Simulation summary

Within PBEsol, ZnCdN12 (P1) is found to have a conventional cell volume (14 atoms) of 213.2 Å³. YNi6Pt6 (Immm) was studied in r2SCAN, where its unit cell volume (Z = 2) equals 367.1 Å³ and its volume per atom equals 14.12 Å³. Within PBEsol, Pb2SnTiO6 (Pmm2) is found to have a cell volume of 143.5 Å³ and a number of formula units Z of 1. Ga2AlP3 (P6_3mc) was studied in PET-OMat-S (machine-learned potential), where its unit-cell volume equals 250.7 Å³ and its number of atoms in the cell equals 12. PuMgSb2 (P4/nmm) was studied in r2SCAN, where its cell volume equals 213.8 Å³, its number of atoms in the cell equals 8 and its volume per atom equals 26.72 Å³. Within r2SCAN, LiSrMgGaSe4 (I-4) is found to have a cell volume V of 397.4 Å³, a number of formula units Z of 2 and a volume per atom of 24.84 Å³. Nb3Mo2Co (P4/mmm) was studied in HSE06, where its cell volume equals 94.16 Å³, its number of formula units Z equals 1 and its volume per atom equals 15.69 Å³. Within MACE-MPA-0+D3(BJ) (machine-learned potential), InPS3 (Cmc2_1) is found to have a unit-cell volume of 421.1 Å³ and a number of atoms in the cell of 20. Within r2SCAN, Sr2ZnO2Br2 (C2/m) is found to have a cell volume V of 307.6 Å³ and a number of formula units Z of 2. HSbTe3 (R-3) was studied in PET-OMat-S (machine-learned potential), where its cell volume V (hexagonal axes, 30 atoms) equals 788.9 Å³. Within PBEsol, Mn3P4 (Immm) is found to have a unit cell volume (Z = 2) of 173.3 Å³. SrCaTe2 (R-3m) was studied in PBEsol, where its unit cell volume (hexagonal axes) equals 402.4 Å³ and its number of formula units Z equals 3.